Computed values

When TiZrSbAs [#186] is calculated with DFT (r2SCAN), the mean Bader basin volume (Zr) is 15.2 Å³, the mean Bader basin volume (Ti) is 11.1 Å³, the mean Bader basin volume (Sb) is 31.2 Å³ and the mean Bader basin volume (As) is 25.6 Å³.